{"formula": "HgGa2Te4 (mercury gallium telluride)", "sg": "Pc", "xc": "r2SCAN", "magnetic moment per formula unit [μB]": 0.00}
{"formula": "O5 Sr2 W1", "sg": "P2_12_12_1", "xc": "r²SCAN+U", "magnetic moment per formula unit [μB]": 0.00}
{"formula": "Bi2 C1 Y4", "sg": "I4/mmm", "xc": "r²SCAN+rVV10", "remark": "the magnetic order is undecided", "magnetic moment per formula unit [μB]": 0.86}
{"formula": "Co5 Ta1", "sg": "C2/m", "xc": "r²SCAN+rVV10", "remark": "another spin order may be lower", "magnetic moment per formula unit [μB]": 6.68}
{"formula": "Br6 In2 Np1 Tl1", "sg": "R3", "xc": "r²SCAN+U", "magnetic moment per formula unit [μB]": 4.0}
{"formula": "C1 Lu1 Mn1", "sg": "P4_2/mmc", "xc": "PBEsol", "magnetic moment per formula unit [μB]": 0.00}
{"formula": "Hf9 Sb1 Te17", "sg": "P3m1", "xc": "r2SCAN", "magnetic moment per formula unit [μB]": 0.00}
{"formula": "Al5 As3 Se3", "sg": "Cm", "xc": "r2SCAN", "magnetic moment per formula unit [μB]": 0.00}
{"formula": "Cu1 Ge1 Lu3 Se7", "sg": "P6_3", "xc": "r²SCAN+rVV10", "magnetic moment per formula unit [μB]": 0.00}
{"formula": "KGaSe2", "sg": "I-4m2", "xc": "HSE06+D3", "magnetic moment per formula unit [μB]": 0.00}
{"formula": "SrC2", "sg": "R-3m", "xc": "r2SCAN", "magnetic moment per formula unit [μB]": 0.00}
{"formula": "Pd7 Ti3", "sg": "C2/m", "xc": "r2SCAN", "remark": "the magnetic order is undecided", "magnetic moment per formula unit [μB]": 0.00}
{"formula": "Cu1 Te4 Zr5", "sg": "P-6m2", "xc": "r²SCAN+rVV10", "remark": "the magnetic order is undecided", "magnetic moment per formula unit [μB]": 1.10}
{"formula": "Ge2TcO6", "sg": "Pbcn", "xc": "r2SCAN", "magnetic moment per formula unit [μB]": 0.00}
{"formula": "RhCo", "sg": "Cmmm", "xc": "WC", "remark": "another spin order may be lower", "magnetic moment per formula unit [μB]": 2.29}
{"formula": "L10 MnNi", "sg": "P4/mmm", "xc": "LDA", "magnetic moment per formula unit [μB]": 0.00}
{"formula": "Co1 Pt4", "sg": "I4/m", "xc": "HSE06", "magnetic moment per formula unit [μB]": 3.99}
{"formula": "Ca5Cd2O7", "sg": "R-3m", "xc": "r²SCAN+rVV10", "magnetic moment per formula unit [μB]": 0.00}
{"formula": "Mg3 S4 Zr1", "sg": "P6_3/mmc", "xc": "r2SCAN", "magnetic moment per formula unit [μB]": 0.00}
{"formula": "O3 Tc1 Yb1", "sg": "R3c", "xc": "r2SCAN", "magnetic moment per formula unit [μB]": 3.0}
{"formula": "Mg2 O3 V1", "sg": "C2/m", "xc": "r²SCAN+U", "magnetic moment per formula unit [μB]": 0.00}
{"formula": "Ga2 O9 Pd6", "sg": "F222", "xc": "r2SCAN", "magnetic moment per formula unit [μB]": 0.00}
{"formula": "Mg2 Pd1 Pt4 Zn3", "sg": "Pmm2", "xc": "r2SCAN", "magnetic moment per formula unit [μB]": 0.00}
{"formula": "Y2Fe4SiGe3", "sg": "Amm2", "xc": "r²SCAN+SOC", "remark": "another spin order may be lower", "magnetic moment per formula unit [μB]": 8.63}
{"formula": "Te4 V2 Zr1", "sg": "C2/m", "xc": "r²SCAN+rVV10", "magnetic moment per formula unit [μB]": 0.00}
{"formula": "Cs2 Pt3 Se4", "sg": "Fmmm", "xc": "r2SCAN", "magnetic moment per formula unit [μB]": 0.00}
{"formula": "Fe1 Pd3 Pt2", "sg": "P2_1/m", "xc": "r2SCAN", "magnetic moment per formula unit [μB]": 4.99}
{"formula": "F6 Mn1 Ni1", "sg": "Fm-3m", "xc": "HSE06", "magnetic moment per formula unit [μB]": 5.00}
{"formula": "O8 Ta2 Ti1 V1", "sg": "Imm2", "xc": "optB86b-vdW", "remark": "another spin order may be lower", "magnetic moment per formula unit [μB]": 3.01}
{"formula": "La2 S2 Te1", "sg": "P-3m1", "xc": "r²SCAN+rVV10", "magnetic moment per formula unit [μB]": 0.00}
{"formula": "Rh2Ni7Cu19", "sg": "P4mm", "xc": "PBE", "remark": "another spin order may be lower", "magnetic moment per formula unit [μB]": 2.46}
{"formula": "As4 Sn3 Y1", "sg": "P4/mmm", "xc": "r2SCAN", "magnetic moment per formula unit [μB]": 0.00}